Calculated properties

When rhombohedral ordered In0.5Al0.5As (#160) is calculated with r2SCAN+rVV10, the cell volume (hexagonal axes, 12 atoms) is 303.6 Å³.

When wurtzite GaP (P63mc) is calculated with DFT-LDA, the cell volume V is 78.22 Å³ and the number of atoms in the cell is 4.

When tetragonal calcium aluminum niobium oxide (Ca2AlNbO6) (#87) is calculated with DFT (PBEsol), the conventional cell volume (20 atoms) is 220.3 Å³.

We ran DFT (r2SCAN) on Y2MgRh2 (Immm) and found that its conventional cell volume is 208.1 Å³ and its number of atoms in the cell is 10.

When TaTi6 (I4/mmm) is calculated with hybrid DFT (HSE06), the cell volume is 244.4 Å³ and the number of atoms in the cell is 14.

When tetragonal hafnium zirconium carbide (Hf4ZrC4) (#87) is calculated with DFT (r2SCAN), the volume of the conventional unit cell (18 atoms) is 252.7 Å³.

When orthorhombic intermetallic TaAl2 (#59) is calculated with HISS, the conventional cell volume (6 atoms) is 100.8 Å³ and the volume per atom is 16.79 Å³.

When cubic magnesium zinc silicide (Mg3ZnSi2) (#224) is calculated with BEEF-vdW, the cell volume V is 245.4 Å³, the number of formula units Z is 2 and the volume per atom is 20.45 Å³.